Simulation summary

Calculations on Rh(111) (Fm-3m)/WS2(0001) (P6_3/mmc) with r2SCAN+rVV10 (remark: this method failed a lab check: work of separation) yield an ideal work of separation (W_sep) of 1.41 J m-2.